Crystal	Symmetry	Case	Method	E<sub>cleav</sub> [meV/Å^2]	Directionally averaged tensile surface stress [N/m]
(01-1)-oriented As<sub>2</sub>Te<sub>3</sub>O<sub>11</sub> surface	P-1	top layer Te<sub>3</sub>O<sub>8</sub>, then 3 O	r²SCAN+rVV10	23.7	0.1
(20-1)-oriented CrTi<sub>2</sub>Se<sub>6</sub> surface	C2/m	top layer 3 Se, then CrTi<sub>2</sub>	r²SCAN+rVV10	20.5	0.3